Simulation summary

## Ba3Si2B6O16 (P-1), substitutional F impurity at the O site (F_O), 2i site, fractional coordinates 0.2, 0.32, 0.99, growth regime where this defect forms most readily
r²SCAN with HSE06 band edges results
formation energy with Fermi level in mid gap: 0.73 eV

## lanthanum aluminum oxide La4Al2O9 (P21/c), substitutional N impurity at the O site (N_O), crystallographic site 4e at (0.06, 0.74, 0.88), synthesis conditions most favoring the defect
r²SCAN with HSE06 band edges results
formation energy with Fermi level in mid gap: 1.44 eV

## rocksalt LiH, substitutional Cu impurity at the Li site (Cu_Li), under the most favorable growth conditions for the defect
r²SCAN with HSE06 band edges results
formation energy with Fermi level in mid gap: 1.35 eV

## ZnSb2O4 (P42/mbc), Sn on Sb's site, in the growth that favours it most
r²SCAN with HSE06 band edges results
formation energy with Fermi level in mid gap: 1.34 eV

## K2NiF4-type Ba2SnO4, substitutional K impurity at the Ba site (K_Ba), under the most favorable growth conditions for the defect
r²SCAN with HSE06 band edges results
remark: further charges may be stable
formation energy with Fermi level in mid gap: -0.13 eV

## orthorhombic BaSiO3, substitutional K impurity at the Ba site (K_Ba), under the most favorable growth conditions for the defect
r²SCAN with HSE06 band edges results
remark: further charges may be stable
formation energy with Fermi level in mid gap: -0.28 eV

## ordered In0.75Ga0.25N (Cm), interstitial H (H_i), under the most favorable growth conditions for the defect
r²SCAN with HSE06 band edges results
formation energy with Fermi level in mid gap: 0.38 eV

## Cu2AlBS4 (I-4), substitutional N impurity at the S site (N_S), under the most favorable growth conditions for the defect
r²SCAN with HSE06 band edges results
formation energy with Fermi level in mid gap: 2.33 eV

## zirconium sulfide ZrS3 (Cmcm), substitutional Br impurity at the S site (Br_S), 4c position, (x, y, z) = (0, 0.72, 0.25), growth chemical potentials minimizing the defect's E_form
r²SCAN+rVV10 with HSE06 band edges results
formation energy with Fermi level in mid gap: 0.98 eV

## cadmium sulfide CdS (P63mc), S self-interstitial (S_i), under the most favorable growth conditions for the defect
r²SCAN+rVV10 with HSE06 band edges results
formation energy with Fermi level in mid gap: 1.51 eV

## Cu2CdSiSe3S (Cm), substitutional N impurity at the S site (N_S), under the most favorable growth conditions for the defect
r²SCAN with HSE06 band edges results
formation energy with Fermi level in mid gap: 2.59 eV

## β-SbO2, substitutional F impurity at the O site (F_O), Wyckoff position 8f (0.19, 0.45, 0.68), at the chemical potential limit most favorable to the defect
r²SCAN with HSE06 band edges results
formation energy with Fermi level in mid gap: 0.13 eV

## potassium antimonide KSb (P21/c), substitutional N impurity at the Sb site (N_Sb), crystallographic site 4e at (0.32, 0.6, 0.29), synthesis conditions most favoring the defect
r²SCAN+rVV10 with HSE06 band edges results
formation energy with Fermi level in mid gap: 2.75 eV

## TeOF2 (P21), O vacancy, site 2a at 0.2 0.54 0.94, in the growth that favours it most
r²SCAN+rVV10 with HSE06 band edges results
remark: further charges may be stable
formation energy with Fermi level in mid gap: 0.97 eV

## zinc beryllium telluride ZnBeTe2 (Pmn21), Zn on the Te site (Zn_Te), 2a site at x = 0, y = 0.1, z = 0.38, growth conditions giving the lowest defect formation energy
r²SCAN+rVV10 with HSE06 band edges results
formation energy with Fermi level in mid gap: 2.88 eV

## Sc2TeS2 (Immm), Zr on Sc's site, in the growth that favours it most
r²SCAN+rVV10 with HSE06 band edges results
remark: further charges may be stable
formation energy with Fermi level in mid gap: 0.10 eV

## MgSiO3 orthopyroxene, O vacancy defect (Vac_O), 8c position, (x, y, z) = (0.17, 0.2, 0.72), growth chemical potentials minimizing the defect's E_form
r²SCAN with HSE06 band edges results
remark: further charges may be stable
formation energy with Fermi level in mid gap: 1.42 eV

## CaSi2O5 (P-1), C on O's site, site 2i at 0.07 0.2 0.39, in the growth that favours it most
r²SCAN with HSE06 band edges results
remark: further charges may be stable
formation energy with Fermi level in mid gap: 4.22 eV

## ruthenium hafnium silicide Ru2HfSi (Fm-3m), substitutional P impurity at the Si site (P_Si), under the most favorable growth conditions for the defect
r²SCAN with HSE06 band edges results
formation energy with Fermi level in mid gap: 1.72 eV

## silver indium selenide AgIn5Se8 (P-42m), Se vacancy defect (Vac_Se), Wyckoff position 4n (0.28, 0.28, 0.88), chemical-potential limit that minimizes the defect formation energy
r²SCAN+rVV10 with HSE06 band edges results
formation energy with Fermi level in mid gap: 1.16 eV

## ordered In1.5Ga0.5O3 (Ia-3), interstitial H (H_i), under the most favorable growth conditions for the defect
r²SCAN with HSE06 band edges results
formation energy with Fermi level in mid gap: -0.38 eV

## BaMg2P2 (P-3m1), Mg on Ba's site, in the growth that favours it most
r²SCAN+rVV10 with HSE06 band edges results
remark: further charges may be stable
formation energy with Fermi level in mid gap: 0.90 eV

## Ba3Sc(CO3)F7 (Cmcm), interstitial H (H_i), under the most favorable growth conditions for the defect
r²SCAN with HSE06 band edges results
formation energy with Fermi level in mid gap: 1.71 eV

## Ag2HgSnSe3S (Cm), S vacancy defect (Vac_S), under the most favorable growth conditions for the defect
r²SCAN+rVV10 with HSE06 band edges results
remark: further charges may be stable
formation energy with Fermi level in mid gap: 1.32 eV

## barium titanium sulfide Ba2TiS4 (P21/m), substitutional Nb impurity at the Ti site (Nb_Ti), under the most favorable growth conditions for the defect
r²SCAN+rVV10 with HSE06 band edges results
remark: further charges may be stable
formation energy with Fermi level in mid gap: 0.34 eV

## barium calcium telluride BaCa5Te6 (C2/m), Te vacancy defect (Vac_Te), 8j site at (0.24, 0.33, 0.74), most favorable growth conditions for the defect
r²SCAN+rVV10 with HSE06 band edges results
remark: further charges may be stable
formation energy with Fermi level in mid gap: -0.16 eV

## SrLaInO4 (Pca21), Zr on La's site, in the growth that favours it most
r²SCAN with HSE06 band edges results
formation energy with Fermi level in mid gap: 0.76 eV

## silver scandium selenide AgScSe2 (P-3m1), substitutional Br impurity at the Se site (Br_Se), under the most favorable growth conditions for the defect
r²SCAN with HSE06 band edges results
formation energy with Fermi level in mid gap: 0.87 eV

## silver zinc aluminum telluride AgZn2AlTe4 (I-42m), substitutional Li impurity at the Zn site (Li_Zn), under the most favorable growth conditions for the defect
r²SCAN+rVV10 with HSE06 band edges results
formation energy with Fermi level in mid gap: -0.17 eV

## niobium sulfide NbS4 (C2/c), substitutional Cl impurity at the S site (Cl_S), Wyckoff position 8f (0.01, 0.15, 0.02), at the chemical potential limit most favorable to the defect
r²SCAN+rVV10 with HSE06 band edges results
remark: further charges may be stable
formation energy with Fermi level in mid gap: 0.66 eV

## calcium bismuth oxide CaBi2O4 (C2/c), substitutional La impurity at the Ca site (La_Ca), Wyckoff position 8f (0.05, 0.1, 0.42), at the chemical potential limit most favorable to the defect
r²SCAN with HSE06 band edges results
formation energy with Fermi level in mid gap: -0.38 eV

## ordered MgSe0.75S0.25 (Pmn21), substitutional N impurity at the S site (N_S), under the most favorable growth conditions for the defect
r²SCAN+rVV10 with HSE06 band edges results
formation energy with Fermi level in mid gap: 1.20 eV